Calculated properties

Ti<sub>3</sub>Si (space group Pm-3n) by HISS -> unit cell volume (8 atoms) 123.1 Å³
wurtzite GaSb (space group P6<sub>3</sub>mc) by PBEsol -> unit cell volume 114.0 Å³, number of atoms in the cell 4
Gd<sub>3</sub>ScO (space group Pm-3m) by HSE06 (remark: not the ground state) -> unit cell volume (5 atoms) 123.7 Å³
InGa<sub>3</sub>Se<sub>4</sub> (space group P6<sub>3</sub>mc) by r²SCAN+rVV10 -> unit cell volume 411.2 Å³, number of formula units Z 2, volume per atom 25.70 Å³
IrAg (space group P-6m2) by PET-OMat-S (machine-learned potential) -> unit cell volume (Z = 1) 31.85 Å³, volume per atom 15.93 Å³
Rb2PtCl5 (space group P4/mmm, tetragonal) by HSEsol -> unit cell volume (Z = 1) 240.2 Å³
BeCdSnPbAs<sub>4</sub> (space group I-4) by MACE-MPA-0 (machine-learned potential) -> unit cell volume 422.9 Å³, number of formula units Z 2
CaNbSbO<sub>6</sub> (space group Cm) by optPBE-vdW -> unit cell volume (18 atoms) 256.5 Å³
Ta<sub>2</sub>O<sub>5</sub> (space group Pmmn) by PBE -> unit cell volume 198.6 Å³, number of atoms in the cell 14
BeZn<sub>5</sub>S<sub>3</sub>Te<sub>3</sub> (space group P3m1) by PET-OMAD-S (machine-learned potential) -> unit cell volume (Z = 1) 270.5 Å³
Heusler TiRu2Al (space group Fm-3m) by r2SCAN -> unit cell volume 221.7 Å³, number of formula units Z 4
Ti4Ru2NiAl9 (space group P4mm) by PET-OMat-S (machine-learned potential) -> unit cell volume 239.9 Å³, number of formula units Z 1
TiPd<sub>2</sub> (space group C2/m) by r2SCAN -> unit cell volume (Z = 2) 91.05 Å³
Na<sub>4</sub>MnTe<sub>2</sub>Cl<sub>2</sub> (space group I4/mmm) by PBE (remark: not the ground state) -> unit cell volume 483.8 Å³, number of formula units Z 2
Gd-211 (BaGd<sub>2</sub>CuO<sub>5</sub>) by HSEsol -> unit cell volume 493.6 Å³, number of atoms in the cell 36
Ag<sub>2</sub>HgCl<sub>3</sub>I (space group P1) by r2SCAN -> unit cell volume (7 atoms) 216.9 Å³
BaRhSi (space group P4/nmm) by PBE -> unit cell volume (Z = 2) 170.0 Å³
AgSn4 (space group Ccce) by PBEsol -> unit cell volume 499.1 Å³, number of atoms in the cell 20, volume per atom 24.96 Å³
Cu<sub>3</sub>AgAl<sub>2</sub> (space group C2/c) by r2SCAN -> unit cell volume 321.4 Å³, number of atoms in the cell 24
MgZr3N (space group Pm-3m) by PBEsol -> unit cell volume 89.99 Å³, number of formula units Z 1, volume per atom 18.00 Å³
RuSi<sub>4</sub>P<sub>4</sub> (space group P1) by r²SCAN+rVV10 -> unit cell volume 150.5 Å³, number of atoms in the cell 9
SrRuFeP<sub>2</sub> (space group I-4m2) by PBEsol -> unit cell volume 168.9 Å³, number of atoms in the cell 10
HfZrTa4Mo2C6 (space group Pm) by r2SCAN -> unit cell volume 174.1 Å³, number of atoms in the cell 14, volume per atom 12.43 Å³
Ca<sub>3</sub>MgNb<sub>2</sub>N<sub>6</sub> (space group P1) by PBEsol -> unit cell volume (12 atoms) 173.6 Å³, volume per atom 14.47 Å³